Task: estimate the DFT-r2SCAN result for MgZr2Pt2 (space group P4/mbm).
Answer: Fermi-level DOS including spin-orbit effects 0.59 per eV per atom and cohesive energy per atom with spin-orbit coupling (SOC) 5.60 eV/atom

Task: estimate the DFT-r2SCAN result for yttrium oxyselenide (space group P6₃/mmc) (remark: without LO-TO splitting).
Answer: highest phonon wavenumber at q = 0 (without LO–TO splitting) 568 1/cm

Q: What does r2SCAN+U give for AgCuNiF₆ (space group P1̄)?
A: The m(Cu) is 0.78 μB and the m(Ni) is 1.71 μB.

Task: estimate the r2SCAN+rVV10 result for Sr₂SbAs₂ (space group P4/mbm).
Answer: ρλ product along the least favorable axis 31.3 ×10⁻¹⁶ Ω m²